1. MgZn2-type BaMg₂: r2SCAN rms displacement along one axis at 0 K (Ba) 0.047 Å, rms displacement along one axis at 0 K (Mg) 0.071 Å
2. Ni2Ge (space group Pnma): r2SCAN rms displacement along one axis at 0 K (Ni) 0.044 Å, rms displacement along one axis at 0 K (Ge) 0.040 Å
3. cubic Ba₂MnTeO₆ (space group No. 225): r2SCAN+U rms displacement along one axis at 0 K (Ba) 0.035 Å, rms displacement along one axis at 0 K (Mn) 0.042 Å, rms displacement along one axis at 0 K (Te) 0.027 Å, rms displacement along one axis at 0 K (O) 0.060 Å
4. tetragonal BaMn₂P₂ (space group No. 139): r2SCAN rms displacement along one axis at 0 K (Ba) 0.042 Å, rms displacement along one axis at 0 K (Mn) 0.045 Å, rms displacement along one axis at 0 K (P) 0.051 Å
5. MgZrN2 (space group I41/amd): r2SCAN rms displacement along one axis at 0 K (Mg) 0.052 Å, rms displacement along one axis at 0 K (Zr) 0.033 Å, rms displacement along one axis at 0 K (N) 0.052 Å
6. hexagonal LaAu₃(CN)₆·3H₂O (space group No. 193): r2SCAN+rVV10 rms displacement along one axis at 0 K (La) 0.036 Å, rms displacement along one axis at 0 K (Au) 0.041 Å, rms displacement along one axis at 0 K (C) 0.068 Å, rms displacement along one axis at 0 K (O) 0.088 Å, rms displacement along one axis at 0 K (N) 0.077 Å, rms displacement along one axis at 0 K (H) 0.163 Å
7. hexagonal Ca₅Sb₃ (space group No. 193): r2SCAN+rVV10 rms displacement along one axis at 0 K (Ca) 0.058 Å, rms displacement along one axis at 0 K (Sb) 0.040 Å
8. monoclinic Y₂Ti₄O₁₁ (space group No. 15): r2SCAN rms displacement along one axis at 0 K (Y) 0.038 Å, rms displacement along one axis at 0 K (Ti) 0.039 Å, rms displacement along one axis at 0 K (O) 0.056 Å
9. orthorhombic vanadium(II) sulfide (VS) (space group No. 63): r2SCAN rms displacement along one axis at 0 K (V) 0.043 Å, rms displacement along one axis at 0 K (S) 0.046 Å
10. DyCu4Al8 (space group I4/mmm): r2SCAN rms displacement along one axis at 0 K (Dy) 0.032 Å, rms displacement along one axis at 0 K (Cu) 0.044 Å, rms displacement along one axis at 0 K (Al) 0.052 Å
11. BaZnOS (space group Cmcm): r2SCAN rms displacement along one axis at 0 K (Ba) 0.038 Å, rms displacement along one axis at 0 K (Zn) 0.043 Å, rms displacement along one axis at 0 K (O) 0.067 Å, rms displacement along one axis at 0 K (S) 0.052 Å
12. orthorhombic barium zinc oxide (BaZnO₂) (space group No. 63): r2SCAN rms displacement along one axis at 0 K (Ba) 0.037 Å, rms displacement along one axis at 0 K (Zn) 0.041 Å, rms displacement along one axis at 0 K (O) 0.062 Å
13. orthorhombic Cu₂GeSeS₂ (space group No. 44): r2SCAN rms displacement along one axis at 0 K (Cu) 0.053 Å, rms displacement along one axis at 0 K (Ge) 0.041 Å, rms displacement along one axis at 0 K (Se) 0.042 Å, rms displacement along one axis at 0 K (S) 0.050 Å
14. monoclinic indium(II) selenide: r2SCAN+rVV10 rms displacement along one axis at 0 K (In) 0.044 Å, rms displacement along one axis at 0 K (Se) 0.045 Å
15. MgCdSn2P4 (space group I-4): r2SCAN+rVV10 rms displacement along one axis at 0 K (Mg) 0.060 Å, rms displacement along one axis at 0 K (Cd) 0.045 Å, rms displacement along one axis at 0 K (Sn) 0.039 Å, rms displacement along one axis at 0 K (P) 0.051 Å
16. CsSb(PO4)2 (space group P-3): r2SCAN rms displacement along one axis at 0 K (Cs) 0.049 Å, rms displacement along one axis at 0 K (Sb) 0.032 Å, rms displacement along one axis at 0 K (P) 0.040 Å, rms displacement along one axis at 0 K (O) 0.060 Å
17. orthorhombic La₂ScTaO₇ (space group No. 74): r2SCAN rms displacement along one axis at 0 K (La) 0.036 Å, rms displacement along one axis at 0 K (Sc) 0.041 Å, rms displacement along one axis at 0 K (Ta) 0.027 Å, rms displacement along one axis at 0 K (O) 0.057 Å
18. MgMnGe2O6 (space group C2/c): r2SCAN+U rms displacement along one axis at 0 K (Mg) 0.052 Å, rms displacement along one axis at 0 K (Mn) 0.043 Å, rms displacement along one axis at 0 K (Ge) 0.035 Å, rms displacement along one axis at 0 K (O) 0.055 Å
19. pyrochlore samarium stannate: r2SCAN rms displacement along one axis at 0 K (Sm) 0.033 Å, rms displacement along one axis at 0 K (Sn) 0.029 Å, rms displacement along one axis at 0 K (O) 0.054 Å
20. CaSc2O4 (space group Fd-3m): r2SCAN rms displacement along one axis at 0 K (Ca) 0.045 Å, rms displacement along one axis at 0 K (Sc) 0.041 Å, rms displacement along one axis at 0 K (O) 0.055 Å
21. tetragonal ordered CuGa₀.₅Al₀.₅Te₂ (space group No. 82): r2SCAN+rVV10 rms displacement along one axis at 0 K (Cu) 0.051 Å, rms displacement along one axis at 0 K (Ga) 0.045 Å, rms displacement along one axis at 0 K (Al) 0.054 Å, rms displacement along one axis at 0 K (Te) 0.039 Å
22. LiHC2O2 (space group P-1): r2SCAN rms displacement along one axis at 0 K (Li) 0.085 Å, rms displacement along one axis at 0 K (H) 0.146 Å, rms displacement along one axis at 0 K (C) 0.061 Å, rms displacement along one axis at 0 K (O) 0.067 Å
23. orthorhombic Rb₃ZnBr₅ (space group No. 62): r2SCAN+rVV10 rms displacement along one axis at 0 K (Rb) 0.059 Å, rms displacement along one axis at 0 K (Zn) 0.051 Å, rms displacement along one axis at 0 K (Br) 0.059 Å
24. YbNiSi2 (space group Cmcm): r2SCAN rms displacement along one axis at 0 K (Yb) 0.033 Å, rms displacement along one axis at 0 K (Ni) 0.041 Å, rms displacement along one axis at 0 K (Si) 0.049 Å